Calculated properties

Within HSE06, TiS3 (P21/m) is found to have a volume of the unit cell (8 atoms) of 159.4 Å³.

Y7CoCl12 (R-3) was studied in r²SCAN+rVV10, where its unit cell volume (hexagonal axes) equals 1628 Å³ and its number of atoms in the cell equals 60.

Nb2MoN3 (P-6m2) was studied in PET-MAD-S 1.6 (machine-learned potential), where its unit cell volume equals 63.68 Å³ and its number of formula units Z equals 1.

PbSiAs2 (P3m1) was studied in PBEsol, where its cell volume equals 106.4 Å³ and its number of formula units Z equals 1.

Cu2HgCl4 (P-42m) was studied in r2SCAN, where its unit cell volume equals 168.8 Å³, its number of atoms in the cell equals 7 and its volume per atom equals 24.12 Å³.

Within r²SCAN+rVV10, In2AsSe (P4/mmm) is found to have a unit-cell volume of 93.52 Å³, a number of formula units Z of 1 and a volume per atom of 23.38 Å³.

CsS2 (I4/mmm) was studied in PET-OMAD-S (machine-learned potential), where its cell volume (6 atoms) equals 200.7 Å³.

Within r²SCAN+rVV10, Mg4Ni5Sb4 (R3m) is found to have a volume of the conventional unit cell (hexagonal axes, Z = 3) of 658.7 Å³.

Within rMS-RPBEl, CsAu3S2 (P-3m1) is found to have a volume of the conventional unit cell (6 atoms) of 222.6 Å³.

ZrS2 (P-3m1) was studied in optB88-vdW, where its unit-cell volume equals 68.30 Å³, its number of formula units Z equals 1 and its volume per atom equals 22.77 Å³.

BaSrHgSb2 (Cmc21) was studied in MACE-MPA-0 (machine-learned potential), where its volume of the unit cell equals 717.2 Å³ and its number of atoms in the cell equals 20.

Within PBEsol, LuPaO4 (I41/amd) is found to have a unit cell volume (Z = 4) of 295.9 Å³.

Sn5C (P3m1) was studied in r2SCAN, where its cell volume equals 172.4 Å³ and its number of atoms in the cell equals 6.

Within HSE06, Sc2Co3Ir (R-3m) is found to have a unit cell volume (hexagonal axes) of 247.5 Å³, a number of formula units Z of 3 and a volume per atom of 13.75 Å³.

Within PBEsol, Zr4NO (I41md) is found to have a cell volume of 375.8 Å³ and a number of atoms in the cell of 24.

Within PBE, Cs2Pd3S4 (Fmmm) is found to have a unit cell volume (Z = 4) of 1018 Å³.